At the HSE06 hybrid DFT level, a random mixed crystal of Y<sub>1.5</sub>In<sub>4.5</sub>WO<sub>12</sub> [R-3] shows a calculated electronic band gap of 3.99 eV.
According to r2SCAN meta-GGA, InMg<sub>3</sub>Sr<sub>2</sub> [R-3m] has a hyperbolic bandwidth of 0.00 eV and an interband ε<sub>2</sub> averaged over 800–2500 nm of 37.